We ran r2SCAN, against HSE06's band edges on interstitial Cu in Ba3Sc4O9 (R-3m) and found that its EC − ED is 1.00 eV, its acceptor level above the VBM is 3.95 eV and its deepest defect energy level (above the VBM or below the CBM, whichever is closer) is 1.82 eV.
When monoclinic SnKCl2F (P21/m) is calculated with r2SCAN+rVV10, the calculated band-gap energy is 3.43 eV.
We ran HSE on Ta_Hf–Y_Hf in ferroelectric orthorhombic HfO2 (remark: some electrons of Ta_Hf–Y_Hf(-6) may be the host's own; Ta_Hf–Y_Hf(-6) may not be converged) and found that its total magnetisation (charge state -6) is 0 μB.
We ran r²SCAN on VRhIr2 (Cmcm) and found that its electric field gradient (EFG) Vzz at vanadium nuclei is -1.71 ×10²¹ V/m², its EFG asymmetry (V) is 0.11, its magnitude of the V quadrupole coupling constant is 2.15 MHz, its position of the highest-frequency peak in the vanadium NQR spectrum is 0.460 MHz, its electric field gradient (EFG) Vzz at rhodium nuclei is -2.70 ×10²¹ V/m² and its EFG asymmetry (Rh) is 0.58.
We ran HSE on Ta_Zr–O_i in monoclinic ZrO2 (remark: Ta_Zr–O_i(-2) is lower with its parts further apart) and found that its total magnetisation (charge state -2) is 1 μB.
We ran r²SCAN on monoclinic RhHg2KF8 (P2/m) and found that its electric field gradient (EFG) Vzz at potassium nuclei is 1.91 ×10²¹ V/m², its EFG asymmetry (K) is 0.73, its magnitude of the K quadrupole coupling constant is 2.78 MHz, its position of the highest-frequency peak in the potassium NQR spectrum is 1.51 MHz, its electric field gradient (EFG) Vzz at rhodium nuclei is 6.69 ×10²¹ V/m² and its EFG asymmetry (Rh) is 0.97.
When monoclinic Ta2PtTe6 (C2/m) is calculated with vdW-DF, the electronic density of states near the Fermi level (within about 0.2 eV) is 0.475 states/eV per atom.
We ran r2SCAN+U on triclinic MnLaGeO5 (P-1) and found that its net magnetization is 0.00 μ_B/atom.